formula; symmetry; method; ρ [g/cm^3]; energy relative to competing phases [meV per atom]; cohesive energy [eV per atom]; total DOS at the Fermi energy [per eV per atom]
GdCo₃B₂; P6/mmm; r²SCAN; 9.09; 36; 5.46; 0.34